First-principles data

According to DFT (LDA), bcc Ni has a volume of the unit cell (2 atoms) of 20.07 Å³.

At the DFT (PBEsol) level, Pb2SSe in R-3m shows a volume of the unit cell (hexagonal axes) of 324.2 Å³ and a number of formula units Z of 3.

At the r2SCAN+rVV10 level, double perovskite Ba2MnWO6 in Fm-3m shows a volume of the conventional unit cell (40 atoms) of 546.0 Å³.

According to hybrid DFT (HSE06), chalcopyrite AgAlS2 has a unit cell volume of 341.6 Å³, a number of atoms in the cell of 16 and a volume per atom of 21.35 Å³.